- Cu2BeSnS4 in I-42m, #121: DFT-r2SCAN 1D RMS atomic displacement (Sn, 0 K) 3.8 pm, 1D RMS atomic displacement (Sn, 300 K) 8.6 pm